Calculated properties

[PET-OMat-S (machine-learned potential)] orthorhombic B4 Cr1 La1 (Cmmm, #65): shear modulus (Hill average) = 152.4 GPa, Young's modulus (Hill average) = 354.7 GPa, Poisson's ratio (Hill average) = 0.164, longitudinal speed of sound in a polycrystal = 7.963 km/s, transverse speed of sound in a polycrystal = 5.048 km/s, elastic Debye temperature = 747.0 K
[r2SCAN] tetragonal Ag1 Ca4 Mg3 (P4/mmm, #123) (remark: metallic, and in good metals electrons carry most of the heat): bulk over shear modulus = 1.98, longitudinal sound speed = 4.50 km/s, transverse sound speed = 2.47 km/s, mean sound speed = 2.75 km/s, Debye temperature = 265 K, minimum lattice thermal conductivity = 0.55 W/(m K)
[r2SCAN+rVV10] triclinic Br3 H3 N1 Y1 (P-1, #2): nearest neighbours (N–H) = 1.02 Å, nearest neighbours (Y–N) = 2.41 Å, nearest neighbours (H–Br) = 2.48 Å, nearest neighbours (Y–Br) = 2.70 Å
[r2SCAN with HSE06 band edges] monoclinic Li1 Mo1 O4 Rb1 (Cc, #9), V_{Li} center: unpaired electrons (charge +1) = 0.00, unpaired electrons (charge 0) = 1, unpaired electrons (charge -1) = 0.00
[r2SCAN] orthorhombic La1 O3 Rh1 (Imma, #74): electrons per atom (filled shells, O 2p) = 4.8, band centre from the valence band top (filled shells, O 2p) = -4.11 eV
[r2SCAN] monoclinic La2 N7 P3 (C2/c, #15), T = 600 K: lattice thermal conductivity within one 100 nm grain (a) = 6.0 W/(m K), lattice thermal conductivity within one 100 nm grain (b) = 3.2 W/(m K), lattice thermal conductivity within one 100 nm grain (c) = 6.5 W/(m K)
[r2SCAN+U] monoclinic Bi2 Ni1 O6 Pd1 (P21/c, #14): electron effective mass = 1.30 electron masses
[r2SCAN+rVV10] monoclinic Br2 C12 F8 N2 (P21/c, #14): mean Bader basin volume (C) = 8.2 Å³, mean Bader basin volume (N) = 12.8 Å³, mean Bader basin volume (Br) = 33.5 Å³, mean Bader basin volume (F) = 14.4 Å³
[r2SCAN+U] CoPtF6 (R-3): shear modulus = 27 GPa, Young's modulus = 66 GPa
[r2SCAN] (100) tetragonal Fe2 Ni1 W1 surface (I-4m2, #119), 3.6 Å thin film: computed band gap = 0.00 eV
[r2SCAN+rVV10] monoclinic ordered Sn0.75Ge0.25Se (P2/c, #13): field gradient Vzz (Ge) = 3.63 ×10²¹ V/m², field gradient's asymmetry (Ge) = 0.68, quadrupole coupling size (Ge) = 17.2 MHz, highest NQR line (Ge) = 2.76 MHz
[Boltzmann equation in the hybrid HSE06] orthorhombic Co1 Cr1 O4 (Cmcm, #63): share of the lattice thermal conductivity that is tunnelling between modes at 300 K by the Boltzmann equation in HSE06 = 4.91 %, mean width of the phonons, as a share of their frequency, at 300 K by the Boltzmann equation in HSE06 = 2.35 %
[r2SCAN] monoclinic Eu1 H6 K1 N3 (P21/c, #14): formation energy = -0.55 eV per atom
[r2SCAN] orthorhombic La1 Mg10 Pd2 (Fmmm, #69): formation energy = -0.28 eV per atom
[r2SCAN] rock salt MnN (Fm-3m, #225): mean linear thermal expansion (1000 K) = 11.9 ppm/K, mean linear thermal expansion (1300 K) = 12.1 ppm/K
[r2SCAN] rhombohedral Be1 Cu2 Sr1 (R-3m, #166): magnetic moment = 0.00 μB per atom
[HSE06] LiBa2AgP2 (P-6m2): computed widest gap near the Fermi level = 1.134 eV, computed gap between filled and empty levels = 1.134 eV
[r2SCAN] cubic Al2 C1 Ir1 Ti3 (Fd-3m, #227): volume = 13.8 Å³ per atom
[EAM (force field)] W4Ta7Mo5 (P-43m): volume = 16.6 Å³ per atom
[r2SCAN] tetragonal Au1 Mn1 Pt2 (P4/mmm, #123): states at the Fermi level = 0.40 per eV per atom
[MGGAC] monoclinic Br2 Ga1 I1 (C2/m, #12), at p = 4 GPa: computed band gap = 3.76 eV
[r2SCAN + SOC] triclinic C8H8ClN3O5Ru (P-1, #2): valence spin splitting = 0.00 meV, valence spin splitting coefficient α = 0.00 eV Å, conduction spin splitting = 0.00 meV, conduction spin splitting coefficient α = 0.00 eV Å
[r2SCAN] tetragonal Ir1 Ni1 Zn1 (I4mm, #107): unscreened plasma energy of free electrons = 4.62 eV, least unscreened plasma energy over polarisations = 2.29 eV, lowest plasmon = 16.20 eV, plasmonic quality −ε1/ε2 at 633 nm = 0.25, sunlight absorbed by an opaque piece = 32 %, daylight through a 10 nm film = 14 %
[r2SCAN+rVV10] SrCaPbCl6 (P42nm): field gradient Vzz (Sr) = 2.48 ×10²¹ V/m², field gradient's asymmetry (Sr) = 0.52, quadrupole coupling size (Sr) = 18.3 MHz, highest NQR line (Sr) = 2.98 MHz, field gradient Vzz (Ca) = -0.83 ×10²¹ V/m², field gradient's asymmetry (Ca) = 0.79